First-principles data

Crystal & Symmetry & Method & Result \\
\hline
Ir6In2PbB3 & P-62m & r²SCAN & unit cell volume 367.2 Å³; number of formula units Z 2 \\
TaPd$_{12}$Al$_3$ & P4/mmm & r²SCAN & cell volume V (Z = 1) 235.2 Å³ \\
MgSc$_3$Ru$_2$Ir$_2$Zn$_4$ & Cm & PBEsol & volume of the unit cell 366.1 Å³; number of formula units Z 2 \\
KNaLiNiO2 & I-4m2 & PBEsol & cell volume V 174.9 Å³; number of atoms in the cell 12; volume per atom 14.57 Å³ \\
Ni$_5$CuSi$_4$ & P4/mmm & MACE-MPA-0 (machine-learned potential) & volume of the unit cell 111.7 Å³; number of atoms in the cell 10 \\
Pb2ZrTiO6 & Pmm2 & vdW-DF & cell volume V (10 atoms) 148.0 Å³; volume per atom 14.80 Å³ \\
Cs$_2$TlBeI$_5$ & I4/mcm & r²SCAN+rVV10 & unit cell volume 1515 Å³; number of atoms in the cell 36 \\
Ac$_2$PaNpN$_6$ & P2$_1$/c & r²SCAN & unit cell volume (Z = 2) 319.0 Å³ \\
Mg$_4$ScZn$_5$ & P4/mmm & MACE-MPA-0 (machine-learned potential) & conventional cell volume (10 atoms) 179.4 Å³; volume per atom 17.94 Å³ \\
manganese diantimonide & I4/mcm & r²SCAN & unit cell volume 264.1 Å³; number of formula units Z 4; volume per atom 22.01 Å³ \\
Sc$_2$RuAg$_2$ & I4/mmm & HSE06 & volume of the unit cell 179.2 Å³; number of atoms in the cell 10 \\
Zr$_3$Ti$_5$Si$_4$ & Pm & PET-OMat-S (machine-learned potential) & unit cell volume 205.9 Å³; number of formula units Z 1 \\
LaScPt$_2$Ga$_2$ & P$\bar{3}$m1 & PET-MAD-S 1.6 (machine-learned potential) & conventional cell volume (Z = 1) 119.3 Å³; volume per atom 19.89 Å³ \\
alpha-WSnO$_4$ & - & PBEsol & volume of the conventional unit cell (Z = 4) 326.4 Å³ \\
Cs$_2$Na$_2$Mg$_4$SbAs$_3$ & I4mm & optPBE-vdW & unit cell volume 742.9 Å³; number of formula units Z 2 \\
AgCuSn & I4mm & PBE & conventional cell volume (6 atoms) 109.2 Å³ \\
Li$_6$PSe$_5$Cl & F$\bar{4}$3m & SevenNet-0 (machine-learned potential) & unit cell volume 1254 Å³; number of formula units Z 4 \\
Cs2CeF6 & P-3m1 & r²SCAN & volume of the unit cell 186.9 Å³; number of formula units Z 1 \\
TlCu$_2$Te$_2$ & I4/mmm & PBEsol & unit cell volume (Z = 2) 235.0 Å³ \\
niobium tetrafluoride & I4/mmm & r²SCAN+rVV10 & conventional cell volume 129.0 Å³; number of formula units Z 2 \\
β-antimony tetroxide & - & GAM & cell volume 323.7 Å³; number of atoms in the cell 24 \\
Cd$_2$Mg$_2$S$_3$Te & P3m1 & PET-OMat-S (machine-learned potential) & unit cell volume 215.6 Å³; number of formula units Z 1 \\
Nb2O5 & P21/c & r²SCAN & unit cell volume 174.2 Å³; number of atoms in the cell 14; volume per atom 12.44 Å³ \\
LiLa$_2$CuO$_2$Se$_2$ & P$\bar{4}$m2 & PBEsol & cell volume V 142.0 Å³; number of atoms in the cell 8; volume per atom 17.74 Å³ \\
GdPt$_2$Ge$_2$ & P2$_1$/c & r²SCAN & unit cell volume (20 atoms) 372.8 Å³ \\
InGaAl8As10 & Cm & PET-OMat-S (machine-learned potential) & conventional cell volume (40 atoms) 964.2 Å³; volume per atom 24.11 Å³ \\
Zr3Si5C8 & P3m1 & PBE & unit cell volume 202.7 Å³; number of atoms in the cell 16; volume per atom 12.67 Å³ \\
HgZn$_2$S$_2$Te & Imm2 & PBEsol & unit cell volume (12 atoms) 283.3 Å³ \\
Li2Sn2Se3 & C2/m & optB88-vdW & conventional cell volume (14 atoms) 356.0 Å³ \\
Sn$_7$S$_3$Se$_4$ & R3m & PET-OMAD-S (machine-learned potential) & unit cell volume (hexagonal axes) 1055 Å³; number of formula units Z 3; volume per atom 25.11 Å³ \\
CsCl-type CaHg & Pm-3m & MACE-MPA-0 (machine-learned potential) & volume of the conventional unit cell 55.02 Å³; number of atoms in the cell 2; volume per atom 27.51 Å³ \\
Mg$_6$Cd$_2$CN & P4/mmm & PBE & unit cell volume (10 atoms) 172.8 Å³ \\